Simulation summary

Q: What does r²SCAN+D3(BJ) give for monoclinic Pt3VS3Se5 in Cm, monoclinic?
A: The unit cell volume (24 atoms) is 486.8 Å³.

Q: What does SevenNet-l3i5 (machine-learned potential) give for tetragonal Bi2La in P4/nmm, tetragonal (remark: doubtful: it relaxed to a cell whose proportions differ from the given one's by over 8%)?
A: The unit cell volume (Z = 2) is 205.1 Å³.

Q: What does DFT (r2SCAN) give for orthorhombic BeCuTi in Imma, orthorhombic?
A: The unit cell volume is 146.5 Å³ and the number of formula units Z is 4.

Q: What does r²SCAN-L give for triclinic TeSe in P1, triclinic (remark: doubtful: it relaxed to a cell whose proportions differ from the given one's by over 8%)?
A: The unit cell volume is 193.5 Å³ and the number of atoms in the cell is 6.

Q: What does DFT (r2SCAN) give for tetragonal Rh6CrTi in P4/mmm, tetragonal?
A: The unit cell volume is 110.0 Å³ and the number of formula units Z is 1.

Task: estimate the DFT (r2SCAN) result for orthorhombic BaSF in Cmce, orthorhombic.
Answer: unit cell volume 571.2 Å³ and number of formula units Z 8

Task: estimate the r²SCAN+rVV10 result for V2Se3S in Pm.
Answer: unit cell volume 117.9 Å³ and number of atoms in the cell 6

Q: What does DFT (r2SCAN) give for orthorhombic Bi2Ru in Pnnm, orthorhombic?
A: The unit cell volume (Z = 2) is 144.7 Å³.

Task: estimate the MS-B86bl result for Ag2Pd3Zn in P4/mmm.
Answer: unit cell volume 91.57 Å³ and number of atoms in the cell 6

Q: What does DFT (PBEsol) give for tetragonal AuPdTi2La in I4mm, tetragonal?
A: The unit cell volume (10 atoms) is 208.8 Å³ and the volume per atom is 20.88 Å³.

Task: estimate the DFT (r2SCAN) result for Zr2TaGe2 in P4/mbm.
Answer: unit cell volume (10 atoms) 183.6 Å³

Q: What does DFT (PBEsol) give for monoclinic CdZnPd10 in C2/m, monoclinic?
A: The unit cell volume is 353.6 Å³ and the number of formula units Z is 2.